First-principles data

r²SCAN gives Al$_4$Ni$_2$Sc$_5$ (space group Pbam, no. 55) a unit-cell volume of 390.9 Å³ and a number of formula units Z of 2. r²SCAN+rVV10 gives Br$_2$Na$_2$OTl$_2$ (space group I4/mmm, no. 139) a volume of the unit cell (14 atoms) of 363.9 Å³. PET-MAD-S 1.6 (machine-learned potential) predicts that AsN$_4$PSr (space group Cc, no. 9) has a conventional cell volume of 373.5 Å³ and a number of atoms in the cell of 28. r²SCAN+rVV10 predicts that K$_3$Se$_8$Tb$_3$Th (space group R-3m, no. 166) has a cell volume (hexagonal axes, Z = 3) of 1390 Å³. GGA-PBEsol gives HfO$_6$Sr$_2$Zr (space group P4/mmm, no. 123) a volume of the conventional unit cell of 139.1 Å³ and a number of formula units Z of 1. GGA-PBEsol predicts that Se$_4$TeZn$_5$ (space group Immm, no. 71) has a unit cell volume of 384.0 Å³ and a number of formula units Z of 2. PET-MAD-S 1.6 (machine-learned potential) gives C$_3$GeSi$_4$ (space group P-43m, no. 215) a unit cell volume of 100.3 Å³ and a number of formula units Z of 1. r²SCAN predicts that In$_3$Ti$_2$Zr$_2$ (space group Cmmm, no. 65) has a cell volume V (14 atoms) of 289.2 Å³.